Computed values

With GGA-PBEsol, we obtain for Ni2In-type Co2Ge a volume of the unit cell (Z = 2) of 67.04 Å³ and a volume per atom of 11.17 Å³.

Calculations on Fe3Sn (space group R-3m, #166) with r²SCAN yield a volume of the unit cell (hexagonal axes) of 507.6 Å³, a number of atoms in the cell of 36 and a volume per atom of 14.10 Å³.

With PET-OMat-S (machine-learned potential), we obtain for Sn2Ge5C (space group P3m1) a volume of the unit cell of 191.3 Å³ and a number of formula units Z of 1.

Calculations on BaAg2Al3 (space group P6/mmm, #191) with r²SCAN yield a volume of the unit cell (Z = 1) of 129.4 Å³ and a volume per atom of 21.57 Å³.

With DFT-LDA, we obtain for beta-Co a volume of the unit cell of 40.11 Å³ and a number of atoms in the cell of 4.

With r2SCAN+U+rVV10, we obtain for Ba2MnI6 (space group P21/c, #14) a volume of the unit cell (Z = 2) of 718.4 Å³.

Calculations on TcF6 (space group P-31m, #162) with r2SCAN+D3(BJ) yield a volume of the unit cell of 91.89 Å³, a number of formula units Z of 1 and a volume per atom of 13.13 Å³.

With r2SCANh, we obtain for Ca7GaMo8O32 (space group P1, #1) a volume of the unit cell (48 atoms) of 617.8 Å³.

With HSEsol, we obtain for AgHfPd2 (space group P4/mmm) a volume of the unit cell of 65.75 Å³ and a number of formula units Z of 1.

With r²SCAN, we obtain for NaMn2Cl6 (space group C2/m) a volume of the unit cell (18 atoms) of 425.5 Å³.

Calculations on Y3Au3Ag3Al2Ga (space group Imm2, #44) with HSE yield a volume of the unit cell of 472.7 Å³ and a number of formula units Z of 2.

With GGA-PBEsol, we obtain for Ca2ZnO2Cl2 (space group I4/mmm, #139) a volume of the unit cell (14 atoms) of 224.7 Å³.